{"compound": "TaNbCN", "space_group": "Pmma, No. 51", "method": "PBEsol", "ΘD (elastic) [K]": 571.5}
{"compound": "Ta6CN5", "space_group": "Amm2", "method": "PBEsol", "ΘD (elastic) [K]": 539.6}